DFT results

Task: estimate the r2SCAN meta-GGA result for trigonal Ga7Ni9Zn2 in P-31m, #162.
Answer: net moment per formula unit 0.00 μB

Task: estimate the r2SCAN meta-GGA result for monoclinic BrEuN in C2/m, #12.
Answer: net moment per formula unit 0.00 μB

Task: estimate the DFT (PBEsol) result for tetragonal Cu2MnZn in P4/mmm, #123.
Answer: net moment per formula unit 0.00 μB

Q: What does r2SCAN meta-GGA give for tetragonal Na3NbS4 in I-42m, #121?
A: The net moment per formula unit is 0.00 μB.

Q: What does DFT (PBE) give for tetragonal F6NiTl2V in I4/mmm, #139?
A: The net moment per formula unit is 0.00 μB.

Task: estimate the DFT (PBE) result for trigonal Ag3Ga2Mg in P-3m1, #164.
Answer: net moment per formula unit 0.00 μB

Task: estimate the r2SCAN+rVV10 result for H14SiC4N2F6 in P-1.
Answer: net moment per formula unit 0.00 μB

Q: What does r2SCAN meta-GGA give for tetragonal Ge7P6Zn3 in P-4m2, #115?
A: The net moment per formula unit is 0.00 μB.

Q: What does WC give for Heusler Co2MnGa in Fm-3m?
A: The net moment per formula unit is 4.09 μB.

Task: estimate the HSE06 hybrid DFT result for tetragonal CrCs2F4 in P4/mmm, #123.
Answer: net moment per formula unit 0.00 μB

Task: estimate the r2SCAN+rVV10 result for orthorhombic I2O5Sc2Sr3 in Cmmm, #65.
Answer: net moment per formula unit 0.00 μB

Task: estimate the r2SCAN+rVV10 result for Ba3ThTe7 in Imm2.
Answer: net moment per formula unit 0.00 μB